Simulation summary

[r2SCAN+rVV10] TiSe5 in Cmcm, No. 63: C44 = 1.8 GPa, C55 = 50.4 GPa, C66 = 6.8 GPa
[DFT (r2SCAN)] Bi3In5S12 in C2/m: C46 = 0.4 GPa
[DFT (r2SCAN)] CuAlO5As in P21/c, No. 14: C46 = 6.5 GPa
[DFT (r2SCAN)] Y7Fe2Se2 in Imm2: C11 = 94.2 GPa, C12 = 43.0 GPa, C13 = 38.8 GPa, C22 = 107 GPa, C23 = 37.2 GPa, C33 = 93.3 GPa
[DFT (r2SCAN)] V2TiSrO8 in P-3m1, No. 164: C11 = 161 GPa, C12 = 83.4 GPa, C13 = 42.8 GPa, C33 = 113 GPa, C44 = 29.5 GPa, C14 = 11.5 GPa
[DFT (r2SCAN)] VSc2C2 in C2/c, No. 15: C46 = 11.1 GPa
[DFT (r2SCAN)] RhBa2OF6 in Cc, No. 9: C46 = 2.5 GPa
[r2SCAN+rVV10] La4SiSbN in Cmcm: C44 = 16.4 GPa, C55 = 42.4 GPa, C66 = 24.5 GPa
[DFT (r2SCAN)] Fe3Cr3GeAs2 in P-62m, No. 189: C11 = 174 GPa, C12 = 48.0 GPa, C13 = 43.8 GPa, C33 = 182 GPa, C44 = 56.4 GPa
[DFT (r2SCAN)] Ni2Co in C2/m, No. 12: C11 = 421 GPa, C12 = 97.9 GPa, C13 = 141 GPa, C22 = 419 GPa, C23 = 170 GPa, C33 = 348 GPa
[DFT (r2SCAN)] VTaSi in P-62m, No. 189: C11 = 373 GPa, C12 = 118 GPa, C13 = 147 GPa, C33 = 304 GPa, C44 = 154 GPa
[DFT (r2SCAN)] Mg2ScO5B in Pbam, No. 55: C11 = 308 GPa, C12 = 97.5 GPa, C13 = 75.2 GPa, C22 = 355 GPa, C23 = 67.9 GPa, C33 = 284 GPa